Computed values

Calculations on Sr$_{2}$CuCl$_{6}$ (P2$_{1}$/c) with r2SCAN+rVV10 shifted to the HSE06 gap yield a static refractive index n(0) of 1.79, a high-frequency dielectric constant of 3.21, a refractive index at 589 nm of 1.84, a long-wavelength birefringence of 0.077, a Δn(589 nm) of 0.107 and a V-number of 18. Calculations on BiMgO$_{2}$F (P2$_{1}$/m) with r2SCAN shifted to the HSE06 gap yield a static refractive index n(0) of 1.92, a high-frequency dielectric constant of 3.68, a refractive index at 589 nm of 1.97, a long-wavelength birefringence of 0.095, a Δn(589 nm) of 0.108 and a V-number of 27. With r2SCAN shifted to the HSE06 gap, we obtain for Li$_{2}$ErSbS$_{4}$ (P2/m) a static refractive index n(0) of 2.79, a high-frequency dielectric constant of 7.77, a refractive index at 589 nm of 3.10, a long-wavelength birefringence of 0.199, a Δn(589 nm) of 0.301 and a lowest photon energy with direct absorption coefficient α$_{dir}$ ≥ 1 μm⁻¹ of 2.50 eV. With r2SCAN shifted to the HSE06 gap, we obtain for Na$_{3}$NO$_{4}$ (Pbca) a static refractive index n(0) of 1.53, a high-frequency dielectric constant of 2.34, a refractive index at 589 nm of 1.54, a long-wavelength birefringence of 0.003, a Δn(589 nm) of 0.003 and a V-number of 63. With r2SCAN shifted to the HSE06 gap, we obtain for Cs$_{2}$ZrW$_{3}$O$_{12}$ (C2) a static refractive index n(0) of 2.04, a high-frequency dielectric constant of 4.17, a refractive index at 589 nm of 2.10, a long-wavelength birefringence of 0.096, a Δn(589 nm) of 0.109 and a V-number of 24. Calculations on KIn$_{3}$Cr$_{2}$O$_{8}$(OH)$_{6}$ (R-3m) with r2SCAN shifted to the HSE06 gap yield a static refractive index n(0) of 1.86, a high-frequency dielectric constant of 3.47, a refractive index at 589 nm of 1.92, a long-wavelength birefringence of 0.037, a Δn(589 nm) of 0.042 and a V-number of 20. Calculations on DL-alanine (C$_{3}$H$_{7}$NO$_{2}$) with r2SCAN+rVV10 shifted to the HSE06 gap yield a static refractive index n(0) of 1.58, a high-frequency dielectric constant of 2.51, a refractive index at 589 nm of 1.60, a long-wavelength birefringence of 0.056, a Δn(589 nm) of 0.060 and a V-number of 67. With r2SCAN+rVV10 shifted to the HSE06 gap, we obtain for KLiScCl5 (C2/c) a static refractive index n(0) of 1.69, a high-frequency dielectric constant of 2.87, a refractive index at 589 nm of 1.72, a long-wavelength birefringence of 0.018, a Δn(589 nm) of 0.020 and a V-number of 33. Calculations on CsAg$_{2}$Br$_{2}$F (P2$_{1}$/m) with r2SCAN+rVV10 shifted to the HSE06 gap yield a static refractive index n(0) of 1.94, a high-frequency dielectric constant of 3.75, a refractive index at 589 nm of 1.99, a long-wavelength birefringence of 0.089, a Δn(589 nm) of 0.106 and a V-number of 23. Calculations on C$_{16}$H$_{13}$NO$_{4}$S (P-1) with r2SCAN+rVV10 shifted to the HSE06 gap yield a static refractive index n(0) of 1.84, a high-frequency dielectric constant of 3.40, a refractive index at 589 nm of 1.92, a long-wavelength birefringence of 0.375, a Δn(589 nm) of 0.467 and a V-number of 13. With r2SCAN shifted to the HSE06 gap, we obtain for K$_{4}$AgNp$_{3}$O$_{12}$ (Im-3m) a static refractive index n(0) of 2.08, a high-frequency dielectric constant of 4.33, a refractive index at 589 nm of 2.17, a lowest photon energy with direct absorption coefficient α$_{dir}$ ≥ 1 μm⁻¹ of 2.98 eV, a calculated absorption edge offset above E$_{g}$ of 0.62 eV and a lowest photon energy with direct absorption coefficient α$_{dir}$ ≥ 10 μm⁻¹ of 3.89 eV. With r2SCAN shifted to the HSE06 gap, we obtain for KIO$_{2}$F$_{2}$ (Pca2$_{1}$) a static refractive index n(0) of 1.68, a high-frequency dielectric constant of 2.84, a refractive index at 589 nm of 1.71, a long-wavelength birefringence of 0.025, a Δn(589 nm) of 0.031 and a V-number of 35. As measured, it has a refractive index of 1.554 (at 1064 nm, least principal value). With r2SCAN+U+rVV10 shifted to the HSE06 gap, we obtain for HgFeCl$_{2}$ (C2/m) a static refractive index n(0) of 2.30, a high-frequency dielectric constant of 5.28, a refractive index at 589 nm of 2.57, a long-wavelength birefringence of 0.364, a Δn(589 nm) of 0.710 and a lowest photon energy with direct absorption coefficient α$_{dir}$ ≥ 1 μm⁻¹ of 1.93 eV. With r2SCAN+rVV10 shifted to the HSE06 gap, we obtain for Ge(SH)$_{2}$S (Imm2) a static refractive index n(0) of 2.13, a high-frequency dielectric constant of 4.55, a refractive index at 589 nm of 2.22, a long-wavelength birefringence of 0.059, a Δn(589 nm) of 0.105 and a lowest photon energy with direct absorption coefficient α$_{dir}$ ≥ 1 μm⁻¹ of 2.72 eV. With r2SCAN+rVV10 shifted to the HSE06 gap, we obtain for TlAgNpSe3 (Cmcm) a static refractive index n(0) of 2.96, a high-frequency dielectric constant of 8.78, a refractive index at 589 nm of 3.38, a long-wavelength birefringence of 0.157, a Δn(589 nm) of 0.323 and a lowest photon energy with direct absorption coefficient α$_{dir}$ ≥ 1 μm⁻¹ of 1.72 eV. Calculations on CuAl2Cr3S8 (R3m) with r2SCAN shifted to the HSE06 gap yield a static refractive index n(0) of 2.77, a high-frequency dielectric constant of 7.70, a refractive index at 589 nm of 3.13, a long-wavelength birefringence of 0.019, a Δn(589 nm) of 0.077 and a lowest photon energy with direct absorption coefficient α$_{dir}$ ≥ 1 μm⁻¹ of 2.39 eV. Calculations on C$_{8}$H$_{4}$Cu$_{2}$IN$_{5}$ (C2/c) with r2SCAN+rVV10 shifted to the HSE06 gap yield a static refractive index n(0) of 2.06, a high-frequency dielectric constant of 4.22, a refractive index at 589 nm of 2.19, a long-wavelength birefringence of 0.204, a Δn(589 nm) of 0.241 and a lowest photon energy with direct absorption coefficient α$_{dir}$ ≥ 1 μm⁻¹ of 2.61 eV. With r2SCAN+rVV10 shifted to the HSE06 gap, we obtain for KCaAsI$_{6}$ (P312) a static refractive index n(0) of 2.24, a high-frequency dielectric constant of 5.00, a refractive index at 589 nm of 2.44, a long-wavelength birefringence of 0.028, a Δn(589 nm) of 0.048 and a V-number of 7.3. Calculations on Li$_{4}$FeSiO$_{6}$ (C2) with r2SCAN+U shifted to the HSE06 gap yield a static refractive index n(0) of 2.05, a high-frequency dielectric constant of 4.20, a refractive index at 589 nm of 2.14, a long-wavelength birefringence of 0.168, a Δn(589 nm) of 0.203 and a V-number of 16. Calculations on BaSnB$_{12}$ (Fm-3m) with r2SCAN shifted to the HSE06 gap yield a static refractive index n(0) of 3.16, a high-frequency dielectric constant of 9.96, a refractive index at 589 nm of 3.53, a lowest photon energy with direct absorption coefficient α$_{dir}$ ≥ 1 μm⁻¹ of 2.55 eV, a calculated absorption edge offset above E$_{g}$ of 1.69 eV and a lowest photon energy with direct absorption coefficient α$_{dir}$ ≥ 10 μm⁻¹ of 3.03 eV. With r2SCAN+rVV10 shifted to the HSE06 gap, we obtain for C32H30Si2 (P-1) a static refractive index n(0) of 2.12, a high-frequency dielectric constant of 4.49, a refractive index at 589 nm of 2.04, a long-wavelength birefringence of 0.831, a Δn(589 nm) of 1.062 and a lowest photon energy with direct absorption coefficient α$_{dir}$ ≥ 1 μm⁻¹ of 1.01 eV. With r2SCAN shifted to the HSE06 gap, we obtain for δ-Y2S3 (P21/m) a static refractive index n(0) of 2.42, a high-frequency dielectric constant of 5.87, a refractive index at 589 nm of 2.56, a long-wavelength birefringence of 0.026, a Δn(589 nm) of 0.040 and a lowest photon energy with direct absorption coefficient α$_{dir}$ ≥ 1 μm⁻¹ of 3.10 eV. Experiment gives it a refractive index of 2.61 (at 589 nm, only one index listed). Calculations on Na$_{2}$HgAuBr$_{6}$ (P1) with r2SCAN+rVV10 shifted to the HSE06 gap yield a static refractive index n(0) of 2.14, a high-frequency dielectric constant of 4.57, a refractive index at 589 nm of 2.24, a long-wavelength birefringence of 0.244, a Δn(589 nm) of 0.282 and a lowest photon energy with direct absorption coefficient α$_{dir}$ ≥ 1 μm⁻¹ of 1.30 eV. Calculations on LiMoO$_{2}$(PO$_{4}$) (P2$_{1}$/c) with r2SCAN shifted to the HSE06 gap yield a static refractive index n(0) of 1.87, a high-frequency dielectric constant of 3.48, a refractive index at 589 nm of 1.91, a long-wavelength birefringence of 0.130, a Δn(589 nm) of 0.139 and a V-number of 27.